compound, symmetry, theory, result
Ag3Zn2F7, I4/mmm, DFT (r2SCAN), relative change in cell parameter a (%) for a relative volume change of 1% 0.36; relative change in cell parameter c (%) for a relative volume change of 1% 0.28
Pd6AgBi2, C2/m, DFT (r2SCAN), zz component of the Ag electric-field-gradient tensor in its principal axis system -4.25 ×10²¹ V/m²; asymmetry parameter of the electric field gradient at Ag 0.62; zz component of the Bi electric-field-gradient tensor in its principal axis system -5.11 ×10²¹ V/m²; asymmetry parameter of the electric field gradient at Bi 0.45; magnitude of C_Q(Bi) 52.1 MHz; position of the highest-frequency peak in the bismuth NQR spectrum 8.55 MHz